[r2SCAN] wurtz-kesterite Li2CoSnS4: rms displacement at 298 K (Li, a) = 0.148 Å, rms displacement at 298 K (Li, b) = 0.146 Å, rms displacement at 298 K (Li, c) = 0.146 Å, rms displacement at 298 K (Co, a) = 0.108 Å, rms displacement at 298 K (Co, b) = 0.106 Å, rms displacement at 298 K (Co, c) = 0.110 Å
[r²SCAN+U] As2 Co1 O6 (#162): rms displacement at 298 K (Co, c) = 0.073 Å, rms displacement at 298 K (Co, perpendicular to c) = 0.068 Å, rms displacement at 298 K (As, c) = 0.061 Å, rms displacement at 298 K (As, perpendicular to c) = 0.050 Å, rms displacement at 298 K (O, c) = 0.069 Å, rms displacement at 298 K (O, perpendicular to c) = 0.065 Å
[r2SCAN] CaMg3Si4O12 (C2): rms displacement at 298 K (Si, a) = 0.060 Å, rms displacement at 298 K (Si, b) = 0.066 Å, rms displacement at 298 K (Si, c) = 0.061 Å, rms displacement at 298 K (O, a) = 0.077 Å, rms displacement at 298 K (O, b) = 0.085 Å, rms displacement at 298 K (O, c) = 0.078 Å
[r²SCAN+rVV10] diaboleite (Pb2Cu(OH)4Cl2): rms displacement at 298 K (H, c) = 0.175 Å, rms displacement at 298 K (H, perpendicular to c) = 0.180 Å, rms displacement at 298 K (Cl, c) = 0.125 Å, rms displacement at 298 K (Cl, perpendicular to c) = 0.145 Å
[r2SCAN] B1 Ca1 Lu1 O4 (#62): rms displacement at 298 K (B, a) = 0.072 Å, rms displacement at 298 K (B, b) = 0.078 Å, rms displacement at 298 K (B, c) = 0.075 Å, rms displacement at 298 K (O, a) = 0.079 Å, rms displacement at 298 K (O, b) = 0.094 Å, rms displacement at 298 K (O, c) = 0.090 Å
[r2SCAN] BaYAgS3 (Cmcm): rms displacement at 298 K (Y, a) = 0.083 Å, rms displacement at 298 K (Y, b) = 0.098 Å, rms displacement at 298 K (Y, c) = 0.083 Å, rms displacement at 298 K (S, a) = 0.094 Å, rms displacement at 298 K (S, b) = 0.098 Å, rms displacement at 298 K (S, c) = 0.097 Å
[r2SCAN] Ga1 Ni2 Y2 (#71): rms displacement at 298 K (Y, a) = 0.093 Å, rms displacement at 298 K (Y, b) = 0.088 Å, rms displacement at 298 K (Y, c) = 0.094 Å, rms displacement at 298 K (Ni, a) = 0.088 Å, rms displacement at 298 K (Ni, b) = 0.104 Å, rms displacement at 298 K (Ni, c) = 0.098 Å
[r²SCAN+rVV10] Ag1 In1 Se4 Si1 (#82): rms displacement at 298 K (Ag, c) = 0.163 Å, rms displacement at 298 K (Ag, perpendicular to c) = 0.153 Å, rms displacement at 298 K (In, c) = 0.114 Å, rms displacement at 298 K (In, perpendicular to c) = 0.120 Å, rms displacement at 298 K (Si, c) = 0.101 Å, rms displacement at 298 K (Si, perpendicular to c) = 0.100 Å
[r2SCAN] O1 Sb2 Sr2 Zn2 (#194): rms displacement at 298 K (Sr, c) = 0.108 Å, rms displacement at 298 K (Sr, perpendicular to c) = 0.105 Å, rms displacement at 298 K (Zn, c) = 0.097 Å, rms displacement at 298 K (Zn, perpendicular to c) = 0.104 Å, rms displacement at 298 K (Sb, c) = 0.100 Å, rms displacement at 298 K (Sb, perpendicular to c) = 0.091 Å
[r2SCAN] Al1 Co2 Si2 (#164): rms displacement at 298 K (Co, c) = 0.055 Å, rms displacement at 298 K (Co, perpendicular to c) = 0.059 Å, rms displacement at 298 K (Al, c) = 0.087 Å, rms displacement at 298 K (Al, perpendicular to c) = 0.059 Å, rms displacement at 298 K (Si, c) = 0.055 Å, rms displacement at 298 K (Si, perpendicular to c) = 0.071 Å
[r²SCAN+rVV10] Ge2 Mn1 Te4 (#166): rms displacement at 298 K (Mn, c) = 0.108 Å, rms displacement at 298 K (Mn, perpendicular to c) = 0.105 Å, rms displacement at 298 K (Ge, c) = 0.129 Å, rms displacement at 298 K (Ge, perpendicular to c) = 0.118 Å, rms displacement at 298 K (Te, c) = 0.117 Å, rms displacement at 298 K (Te, perpendicular to c) = 0.108 Å
[r2SCAN] La1 O8 Rb1 W2 (#12): rms displacement at 298 K (Rb, a) = 0.102 Å, rms displacement at 298 K (Rb, b) = 0.136 Å, rms displacement at 298 K (Rb, c) = 0.102 Å, rms displacement at 298 K (La, a) = 0.079 Å, rms displacement at 298 K (La, b) = 0.073 Å, rms displacement at 298 K (La, c) = 0.081 Å
[r2SCAN] Ca2 Ga1 Ge1 N1 (#11): rms displacement at 298 K (Ge, a) = 0.090 Å, rms displacement at 298 K (Ge, b) = 0.079 Å, rms displacement at 298 K (Ge, c) = 0.115 Å, rms displacement at 298 K (N, a) = 0.082 Å, rms displacement at 298 K (N, b) = 0.099 Å, rms displacement at 298 K (N, c) = 0.104 Å
[r2SCAN] kappa-Ga2O3: rms displacement at 298 K (Ga, a) = 0.063 Å, rms displacement at 298 K (Ga, b) = 0.067 Å, rms displacement at 298 K (Ga, c) = 0.067 Å, rms displacement at 298 K (O, a) = 0.072 Å, rms displacement at 298 K (O, b) = 0.076 Å, rms displacement at 298 K (O, c) = 0.078 Å